According to r²SCAN+rVV10, monoclinic AuBrCl (P21/c, monoclinic) has a shortest contact between layers of 3.75 Å.